Calculated properties

Q: What does r2SCAN+rVV10 give for Fm-3m NaF(100) on I4/mmm Ca4P2O(001)?
A: The ideal work of separation is 0.599 J/m2, the shortest interfacial contact distance is 2.32 Å and the interface dipole is -1.33 eV.

Task: estimate the r2SCAN+rVV10 result for Pbcm PbO(100) on P-3m1 CaMg2N2(0001).
Answer: ideal work of separation 0.376 J/m2, shortest interfacial contact distance 3.12 Å and interface dipole -0.196 eV

Task: estimate the r2SCAN+rVV10 result for R3m BaTiO3(11-20) on P42/mnm SnO2(100).
Answer: ideal work of separation 1.50 J/m2, shortest interfacial contact distance 2.01 Å and interface dipole -1.79 eV

Task: estimate the r2SCAN+rVV10 result for HoNiSb(110)/calcium pyrotantalate (110).
Answer: ideal work of separation 0.837 J/m2, shortest interfacial contact distance 1.98 Å and interface dipole 1.00 eV

Task: estimate the r2SCAN+rVV10 result for barium triselenide (100)/hexagonal cadmium sulfide (0001)A.
Answer: ideal work of separation 0.83 J/m2, shortest interfacial contact distance 2.66 Å and interface dipole -0.57 eV

Q: What does r2SCAN+rVV10 give for Fm-3m Fe3Al(111) on I4/mcm Co2B(110)?
A: The ideal work of separation is 6.20 J/m2, the shortest interfacial contact distance is 2.31 Å and the V$_{CPD}$ is -0.980 eV.

Task: estimate the r2SCAN+rVV10 result for TiRe(110)/silver indium selenide (110) (remark: this method failed a lab check: work of separation).
Answer: ideal work of separation 2.28 J/m2

Task: estimate the r2SCAN+rVV10 result for AuZn(100)/cubic tantalum nitride (100).
Answer: ideal work of separation 2.03 J/m2, shortest interfacial contact distance 2.05 Å and V$_{CPD}$ 0.689 eV

Task: estimate the r2SCAN+rVV10 result for trinickel silicide (110)/titanium trialuminide (112), fit 2.
Answer: ideal work of separation 4.50 J/m2, shortest interfacial contact distance 2.29 Å and V$_{CPD}$ -0.0726 eV

Task: estimate the r2SCAN+rVV10 result for Fm-3m HfO2(111) on I4/mcm RbN3(100).
Answer: ideal work of separation 0.71 J/m2, shortest interfacial contact distance 2.30 Å and interface dipole 1.83 eV

Q: What does r2SCAN+rVV10 give for silicon carbide (110) [F$\bar{4}$3m]/barium sulfide (100)?
A: The ideal work of separation is 1.30 J/m2, the shortest interfacial contact distance is 2.43 Å and the interface dipole is 2.79 eV.

Q: What does r2SCAN+rVV10 give for TiN(001) on La2SiO5(−101) (X1 oxyorthosilicate structure) (remark: this method failed a lab check: a work of adhesion's change between two substrates)?
A: The ideal work of separation is 1.09 J/m2, the adhesion work (no more than twice the surface energy of the metal) is 1.09 J/m2 and the angle of contact is 113 °.

Task: estimate the r2SCAN+rVV10 result for Bi$_{2}$Te$_{2}$Se(0001)/hafnium diselenide (0001).
Answer: ideal work of separation 0.239 J/m2, shortest interfacial contact distance 3.64 Å and interface dipole -0.0794 eV

Task: estimate the r2SCAN+rVV10 result for palladium diarsenide (100)/aluminum phosphide (100) (remark: this method failed a lab check: work of separation).
Answer: ideal work of separation 1.23 J/m2

Q: What does r2SCAN+rVV10 give for zirconium triselenide (001)/barium metasilicate (001)?
A: The ideal work of separation is 0.309 J/m2, the shortest interfacial contact distance is 2.99 Å and the interface dipole is 0.380 eV.

Q: What does r2SCAN+rVV10 give for hexagonal cadmium selenide (10$\bar{1}$0)/cubic zirconia(111)?
A: The ideal work of separation is 0.44 J/m2, the shortest interfacial contact distance is 2.25 Å and the interface dipole is 0.71 eV.

Q: What does r2SCAN+rVV10 give for Co$_{2}$AlSi$_{2}$(11$\bar{2}$0)/hexagonal cadmium sulfide (11$\bar{2}$0) (remark: this method failed a lab check: work of separation)?
A: The ideal work of separation is 1.21 J/m2.

Q: What does r2SCAN+rVV10 give for tetragonal zirconia(001)/silicon(100), fit 2?
A: The ideal work of separation is 1.34 J/m2, the shortest interfacial contact distance is 1.71 Å and the interface dipole is -0.510 eV.

Q: What does r2SCAN+rVV10 give for molybdenum phosphide (10$\bar{1}$0)/tetragonal zirconia(001) (remark: this method failed a lab check: work of separation)?
A: The ideal work of separation is 0.78 J/m2.

Task: estimate the r2SCAN+rVV10 result for lead(100)/antimony trisulfide (100) (remark: this method failed a lab check: work of separation).
Answer: ideal work of separation 0.38 J/m2

Task: estimate the r2SCAN+rVV10 result for magnesium chloride (0001)/InPS$_{4}$(100).
Answer: ideal work of separation 0.110 J/m2, shortest interfacial contact distance 3.45 Å and interface dipole 0.0246 eV

Task: estimate the r2SCAN+rVV10 result for I-42d ZnSnP2(110) on F-43m DyNiSb(110).
Answer: ideal work of separation 1.68 J/m2, shortest interfacial contact distance 2.24 Å and interface dipole 1.19 eV

Task: estimate the r2SCAN+rVV10 result for the interface between strontium(001) and lanthanum oxychloride (001) (remark: this method failed a lab check: a work of adhesion's change between two substrates).
Answer: ideal work of separation 0.350 J/m2, adhesion work (no more than twice the surface energy of the metal) 0.345 J/m2 and angle of contact 100 °

Task: estimate the r2SCAN+rVV10 result for P42/mnm MgF2(100) on Fm-3m ZrO2(111).
Answer: ideal work of separation 1.26 J/m2, shortest interfacial contact distance 1.99 Å and interface dipole 0.30 eV